Computed values

## RbRhS₂ (space group R3m, rhombohedral)
BEEF-vdW results
bulk modulus B: 60 GPa

## Sr₂ZrMnO₆ (space group Fm3̄m, cubic)
r2SCAN0 results
remark: not the ground state
theoretical width of the largest electronic gap close to E_F: 4.521 eV
theoretical electronic gap between occupied and empty levels: 4.521 eV
maximum local spin moment: 2.726 μB